r2SCAN+rVV10 with HSE06 band edges gives Zn-site Fe in ordered Cd₀.₇₅Zn₀.₂₅Te (space group I4̄2m) a ZPL (e⁻ capture at q = +1) of 1.26 eV, a relaxation energy for electron capture in charge state +1 of 0.14 eV, an emission maximum assuming radiative electron capture by a center of charge +1 of 1.12 eV and a PL FWHM (300 K, electron capture, initial charge +1) of 0.20 eV.
r2SCAN+rVV10 with HSE06 band edges gives Sn on Sb's site in cubic K3Sb (space group Fm-3m) a zero-phonon line for hole capture in charge state -1 of 1.18 eV, a Franck–Condon shift for hole capture at charge -1 of 0.29 eV, an average phonon energy for hole capture in charge state -1 of 15 meV, a lower bound on the Huang–Rhys factor S for hole capture in charge state -1 of 20.2, a classical barrier height Eb for nonradiative h⁺ capture at q = -1 of 0.66 eV and a PL band maximum ħω_max for radiative capture of a VBM hole in charge state -1 of 0.88 eV.
r2SCAN with HSE06 band edges predicts that Li at an interstitial site in berlinite (AlO₄P) (remark: further charges may be stable) has a zero-phonon line for hole capture in charge state 0 of 5.95 eV, a Franck–Condon shift for hole capture at charge 0 of 3.56 eV, an average phonon energy for hole capture in charge state 0 of 66 meV, a lower bound on the Huang–Rhys factor S for hole capture in charge state 0 of 53.8, a classical barrier height Eb for nonradiative h⁺ capture at q = 0 of 0.40 eV and a PL band maximum ħω_max for radiative capture of a VBM hole in charge state 0 of 2.39 eV.
r2SCAN with HSE06 band edges predicts that Al-site Be in defect-spinel Al₂S₃ (8e Wyckoff site, (x, y, z) = (0, 0.25, 0.2)) (remark: further charges may be stable) has a ZPL (e⁻ capture at q = 0) of 2.04 eV, a relaxation energy for electron capture in charge state 0 of 0.88 eV, an average phonon energy ⟨ħω⟩ for electron trapping at a defect of charge 0 of 40 meV, a Huang–Rhys factor (lower bound) for electron capture in the 0 charge state of 22.1, a classical electron capture barrier for charge state 0 of 0.38 eV and an emission maximum assuming radiative electron capture by a center of charge 0 of 1.16 eV.